Calculated properties

compound & space group & system & functional & remark & result \\
\hline
monoclinic Cr2 Na3 Pa1 Te6 & #12 & - & r2SCAN+rVV10 & - & Cr–Te nearest-neighbor distance 2.86 Å; Pa–Te nearest-neighbor distance 3.03 Å; Na–Te nearest-neighbor distance 3.10 Å \\
La4P2TeS & P2/m & - & r2SCAN+rVV10 & - & imaginary part of the interband dielectric function at 0.5 eV 9.1; imaginary part of the interband dielectric function at 0.75 eV 7.8; imaginary part of the interband dielectric function at 1 eV 3.8; imaginary part of the interband dielectric function at 1.25 eV 1.8; imaginary part of the interband dielectric function at 1.5 eV 0.99; imaginary part of the interband dielectric function at 2 eV 1.1 \\
monoclinic Ag2 O6 Pt1 Tl2 & #12 & - & r2SCAN shifted to the HSE06 gap & - & refractive index at 589 nm at 13° to the c axis 2.42; 589 nm refractive index along an indicatrix axis inclined at 11° to a 2.76; index of refraction for b-polarized light (589 nm) 2.79 \\
trigonal C1 N1 Si1 Ti3 & #164 & neutral B interstitial, 48-atom simulation cell & SCAN+rVV10 & - & density of states within about 0.4 eV of the Fermi energy 0.351 states/eV per atom \\
cubic GeTe(100) grown on InSe(0001) [P63/mmc], coincidence cell 2 & - & - & r2SCAN+rVV10 & - & ideal work of separation (W_sep) 0.284 J m-2; shortest interatomic distance across the interface 3.54 Å; interface dipole potential -0.0827 eV \\
cubic Ge1 Po1 & #198 & - & HSE06 with spin-orbit coupling & - & theoretical energy gap 0.23 eV \\
monoclinic Cu3 O8 P2 & #14 & - & hybrid DFT (HSE06) & - & theoretical energy gap 3.60 eV \\
trigonal Hf2 N3 Sr1 & #164 & - & DFT (r2SCAN) & - & cell volume per atom 13.3 Å³/atom \\
tetragonal Ni1 Os1 Sb2 Ti2 & #122 & - & DFT (r2SCAN) & - & cell volume per atom 18.3 Å³/atom \\
hexagonal Al9 Ba1 Rh1 & #194 & - & DFT (r2SCAN) & - & stiffness coefficient c11 98.4 GPa; stiffness coefficient c12 51.5 GPa; stiffness coefficient c13 60.0 GPa; stiffness coefficient c33 175 GPa; stiffness coefficient c44 57.0 GPa \\
Na2Ni3O5 & P-1 & - & r2SCAN+U & - & cell volume per atom 9.6 Å³/atom \\
monoclinic C8H6O3W & #14 & - & r2SCAN+rVV10 & - & formation energy -0.25 eV/atom \\
hexagonal Al3 C3 Ho1 & #194 & - & DFT (r2SCAN) & has imaginary modes; may be too low, without LO-TO splitting & phonon cut-off frequency ν_max 857 cm^-1 \\
1212-type TlSr2YCu2O7 & - & - & r2SCAN+U & - & distance to the convex hull 0.0 meV per atom; theoretical density 6.79 g cm⁻³; spin-orbit-corrected formation energy per atom -2.161 eV/atom \\
rhombohedral F6 Sb1 Sc1 & #148 & - & r2SCAN+rVV10 & - & net magnetization 0.00 μB per atom \\
tetragonal Hg1 Pt1 Ti1 & #129 & - & LDA (VWN) & - & density of states within about 0.2 eV of the Fermi energy 0.936 states/eV per atom \\
Fe3OF5 & Pm & - & hybrid DFT (HSE06) & - & maximum absolute site-projected moment within Fe spheres 3.99 Bohr magnetons; maximum absolute site-projected moment within O spheres 0.29 Bohr magnetons \\
rhombohedral Cs2 F12 Li1 V3 & #148 & - & r2SCAN+U & - & formation energy -3.23 eV/atom \\
cubic K2Se(110) grown on tetragonal KAgO(101), coincidence cell 2 & - & - & r2SCAN+rVV10 & - & ideal work of separation (W_sep) 0.351 J m-2; shortest interatomic distance across the interface 2.63 Å; interface dipole potential 1.15 eV \\
monoclinic Mn2 Na3 O6 Sb1 & #12 & - & r2SCAN+U & - & K/G 1.72; compressional wave velocity 6.19 km/s; transverse wave speed cT 3.54 km/s; mean sound velocity vm 3.93 km/s; θ_Debye 516 K; minimum lattice thermal conductivity 1.4 W/mK \\
tetragonal Fe1 Si3 Ta4 & #140 & - & DFT (r2SCAN) & - & product of resistivity and electron mean free path along the least favourable axis 42.8 ×10⁻¹⁶ Ω m²; spin polarization P of the electric current 7 % \\
rhombohedral Fe1 La2 O6 Sn1 & #148 & - & BEEF-vdW & not the ground state & theoretical largest energy gap near the Fermi level 0.753 eV; theoretical highest occupied to lowest unoccupied eigenvalue gap 0.348 eV \\
tetragonal O8 Pb4 Si1 Sn2 & #119 & - & DFT (r2SCAN) & - & average high-frequency dielectric constant 4.852; orientationally averaged refractive index in the long-wavelength limit 2.203; birefringence (ne − no) -0.034 \\
CaMnFeSi2 & I-4m2 & - & DFT (r2SCAN) & - & size of the Mn NMR quadrupolar coupling CQ 8.73 MHz; frequency of the uppermost Mn NQR line 2.60 MHz; EFG tensor eigenvalue Vzz for Fe -1.69 ×10²¹ V/m²; η of the EFG at Fe 0.99; EFG tensor eigenvalue Vzz for Si 1.74 ×10²¹ V/m²; η of the EFG at Si 0.58 \\